Calculated properties

Formula & Space group & Functional & Result \\
\hline
ZnAuTi & P-62m & r2SCAN meta-GGA & energy above hull 13 meV/atom; cohesive energy 3.58 eV/atom; states at Fermi level 0.35 per eV per atom; unenhanced Sommerfeld coefficient 2.46 mJ/(mol K²); density 10.68 g/cm³; formation energy with spin-orbit coupling -0.420 eV/atom \\
In3Pt2Zr3 & P-62m & r2SCAN meta-GGA & energy above hull 16 meV/atom; cohesive energy 5.25 eV/atom; states at Fermi level 0.49 per eV per atom; unenhanced Sommerfeld coefficient 9.28 mJ/(mol K²); density 10.17 g/cm³; formation energy with spin-orbit coupling -0.795 eV/atom \\
PdSbSe3 & P21/m & r2SCAN+rVV10 & energy above hull 71 meV/atom; cohesive energy 3.32 eV/atom; states at Fermi level 0.70 per eV per atom; unenhanced Sommerfeld coefficient 8.25 mJ/(mol K²); density 6.67 g/cm³; formation energy with spin-orbit coupling -0.249 eV/atom \\
PtLiF6 & P-31c & r2SCAN meta-GGA & energy above hull 0.0 meV/atom; cohesive energy 3.45 eV/atom; states at Fermi level 0.67 per eV per atom; unenhanced Sommerfeld coefficient 12.72 mJ/(mol K²); density 5.52 g/cm³; formation energy with spin-orbit coupling -1.918 eV/atom \\
Au2Zn & Immm & r2SCAN meta-GGA & energy above hull 6 meV/atom; cohesive energy 2.94 eV/atom; states at Fermi level 0.25 per eV per atom; unenhanced Sommerfeld coefficient 1.74 mJ/(mol K²); density 15.62 g/cm³; formation energy with spin-orbit coupling -0.176 eV/atom \\
V4CrRu5 & P4/mmm & r2SCAN meta-GGA & energy above hull 37 meV/atom; cohesive energy 5.61 eV/atom; states at Fermi level 0.82 per eV per atom; unenhanced Sommerfeld coefficient 19.4 mJ/(mol K²); density 9.32 g/cm³ \\
SrMgZn & P21/c & r2SCAN meta-GGA & energy above hull 25 meV/atom; cohesive energy 1.81 eV/atom; states at Fermi level 0.64 per eV per atom; unenhanced Sommerfeld coefficient 4.53 mJ/(mol K²); density 3.51 g/cm³ \\
PdRhZrHf & F-43m & r2SCAN meta-GGA & energy above hull 103 meV/atom; cohesive energy 6.11 eV/atom; states at Fermi level 0.83 per eV per atom; unenhanced Sommerfeld coefficient 7.80 mJ/(mol K²); density 11.12 g/cm³; formation energy with spin-orbit coupling -0.712 eV/atom \\
Cu2HfGa & P63/mmc & r2SCAN meta-GGA & energy above hull 26 meV/atom; cohesive energy 4.57 eV/atom; states at Fermi level 0.37 per eV per atom; unenhanced Sommerfeld coefficient 3.52 mJ/(mol K²); density 10.5 g/cm³; formation energy with spin-orbit coupling -0.323 eV/atom \\
Sn7Ag5Ba & Imm2 & r2SCAN meta-GGA & energy above hull 127 meV/atom; cohesive energy 3.06 eV/atom; states at Fermi level 0.34 per eV per atom; unenhanced Sommerfeld coefficient 10.3 mJ/(mol K²); density 7.92 g/cm³; formation energy with spin-orbit coupling -0.040 eV/atom \\
SnGa2Au2Ba & P-3m1 & r2SCAN meta-GGA & energy above hull 120 meV/atom; cohesive energy 3.41 eV/atom; states at Fermi level 0.39 per eV per atom; unenhanced Sommerfeld coefficient 5.52 mJ/(mol K²); density 9.13 g/cm³; formation energy with spin-orbit coupling -0.448 eV/atom \\
Ni9V2Sb & P4/mmm & r2SCAN meta-GGA & energy above hull 49 meV/atom; cohesive energy 4.62 eV/atom; states at Fermi level 0.82 per eV per atom; unenhanced Sommerfeld coefficient 23.2 mJ/(mol K²); density 9.05 g/cm³; formation energy with spin-orbit coupling -0.142 eV/atom \\
Ba4AsP2 & I-42d & r2SCAN+rVV10 & energy above hull 62 meV/atom; cohesive energy 3.97 eV/atom; states at Fermi level 1.01 per eV per atom; unenhanced Sommerfeld coefficient 16.59 mJ/(mol K²); density 4.86 g/cm³ \\
Sc2Y6La & P-62m & r2SCAN meta-GGA & energy above hull 82 meV/atom; cohesive energy 4.00 eV/atom; states at Fermi level 1.24 per eV per atom; unenhanced Sommerfeld coefficient 26.28 mJ/(mol K²); density 4.39 g/cm³ \\
Cu3Sr2Ge5 & Ibam & r2SCAN meta-GGA & energy above hull 35 meV/atom; cohesive energy 3.82 eV/atom; states at Fermi level 0.27 per eV per atom; unenhanced Sommerfeld coefficient 6.4 mJ/(mol K²); density 6.37 g/cm³ \\
InAgBa & C2/m & r2SCAN meta-GGA & energy above hull 58 meV/atom; cohesive energy 2.85 eV/atom; states at Fermi level 0.43 per eV per atom; unenhanced Sommerfeld coefficient 3.06 mJ/(mol K²); density 6.53 g/cm³ \\
Ga2PdMg & Cmcm & r2SCAN meta-GGA & energy above hull 0.0 meV/atom; cohesive energy 3.35 eV/atom; states at Fermi level 0.28 per eV per atom; unenhanced Sommerfeld coefficient 2.64 mJ/(mol K²); density 6.63 g/cm³ \\
MgLaGeH & P4/nmm & r2SCAN meta-GGA & energy above hull 0.0 meV/atom; cohesive energy 3.73 eV/atom; states at Fermi level 0.03 per eV per atom; unenhanced Sommerfeld coefficient 0.28 mJ/(mol K²); density 5.17 g/cm³ \\
SnPt6Mg5 & Cmmm & r2SCAN meta-GGA & energy above hull 23 meV/atom; cohesive energy 4.66 eV/atom; states at Fermi level 0.21 per eV per atom; unenhanced Sommerfeld coefficient 5.9 mJ/(mol K²); density 12.31 g/cm³; formation energy with spin-orbit coupling -0.800 eV/atom \\
BiMg2 & P4/nmm & r2SCAN+rVV10 & energy above hull 91 meV/atom; cohesive energy 2.23 eV/atom; states at Fermi level 0.41 per eV per atom; unenhanced Sommerfeld coefficient 2.88 mJ/(mol K²); density 5.61 g/cm³; formation energy with spin-orbit coupling -0.144 eV/atom \\
Ti2Rh5Ir & Amm2 & r2SCAN meta-GGA & energy above hull 27 meV/atom; cohesive energy 6.13 eV/atom; states at Fermi level 0.73 per eV per atom; unenhanced Sommerfeld coefficient 13.76 mJ/(mol K²); density 11.86 g/cm³; formation energy with spin-orbit coupling -0.663 eV/atom \\
NbMn2Co3 & Cmmm & r2SCAN meta-GGA & energy above hull 20 meV/atom; cohesive energy 4.71 eV/atom; states at Fermi level 0.36 per eV per atom; unenhanced Sommerfeld coefficient 5.10 mJ/(mol K²); density 8.22 g/cm³ \\
CaLaPd2P2 & P-3m1 & r2SCAN meta-GGA & energy above hull 0.0 meV/atom; cohesive energy 4.80 eV/atom; states at Fermi level 0.22 per eV per atom; unenhanced Sommerfeld coefficient 3.12 mJ/(mol K²); density 6.14 g/cm³ \\
SnVTi2 & Ama2 & r2SCAN meta-GGA & energy above hull 66 meV/atom; cohesive energy 4.59 eV/atom; states at Fermi level 0.74 per eV per atom; unenhanced Sommerfeld coefficient 7.04 mJ/(mol K²); density 6.35 g/cm³; formation energy with spin-orbit coupling -0.266 eV/atom \\